DFT results

| compound | symmetry | theory | remark | result |
|---|---|---|---|---|
| ZnNaCs2F6 | Fm-3m, cubic | r²SCAN | - | conventional cell volume 658.5 Å³; number of formula units Z 4; volume per atom 16.46 Å³ |
| Zn5Ca | P6/mmm, hexagonal | DFT-LDA | - | conventional cell volume (Z = 1) 95.39 Å³ |
| W4NbTa3 | Pmmm, orthorhombic | r²SCAN | - | conventional cell volume 134.5 Å³; number of formula units Z 1; volume per atom 16.81 Å³ |
| GaZn2CuPoTe3 | Pmn21, orthorhombic | r²SCAN | - | conventional cell volume (16 atoms) 459.2 Å³ |
| HfGeN2 | R3m, rhombohedral | PET-OMat-S (machine-learned potential) | doubtful: it relaxed to a cell whose proportions differ from the given one's by over 8% | conventional cell volume (hexagonal axes, Z = 3) 160.6 Å³ |
| monoclinic NbAlO4 | - | r2SCAN+D4 | - | conventional cell volume 280.6 Å³; number of formula units Z 4 |
| GaInO3 | R3c, rhombohedral | GGA-PBEsol | - | conventional cell volume (hexagonal axes) 331.8 Å³; number of formula units Z 6 |
| AgNd2RbS4 | Cmcm, orthorhombic | r2SCAN+rVV10 | - | conventional cell volume (32 atoms) 834.6 Å³ |